{"formula": "orthorhombic Gd2Ir2Be", "sg": "Immm", "xc": "DFT-r2SCAN", "field gradient Vzz (Gd) [×10²¹ V/m²]": -14.0, "field gradient's asymmetry (Gd)": 0.46, "quadrupole coupling size (Gd) [MHz]": 429, "highest NQR line (Gd) [MHz]": 222, "field gradient Vzz (Be) [×10²¹ V/m²]": 0.75, "field gradient's asymmetry (Be)": 0.42}
{"formula": "orthorhombic ScUSe3", "sg": "Cmcm", "xc": "DFT-r2SCAN", "field gradient Vzz (Sc) [×10²¹ V/m²]": -1.12, "field gradient's asymmetry (Sc)": 0.12, "quadrupole coupling size (Sc) [MHz]": 5.98, "highest NQR line (Sc) [MHz]": 1.28}
{"formula": "rhombohedral PbNi2GeO6", "sg": "R3", "xc": "r2SCAN+U", "field gradient Vzz (Pb) [×10²¹ V/m²]": 15.1, "field gradient's asymmetry (Pb)": 0.00, "field gradient Vzz (Ge) [×10²¹ V/m²]": 2.41, "field gradient's asymmetry (Ge)": 0.00, "quadrupole coupling size (Ge) [MHz]": 11.4, "highest NQR line (Ge) [MHz]": 1.90}
{"formula": "tetragonal SrCu8As4", "sg": "I4/m", "xc": "DFT-r2SCAN", "field gradient Vzz (Sr) [×10²¹ V/m²]": -0.03, "field gradient Vzz (As) [×10²¹ V/m²]": -4.05, "field gradient's asymmetry (As)": 0.23, "quadrupole coupling size (As) [MHz]": 30.5, "highest NQR line (As) [MHz]": 15.4}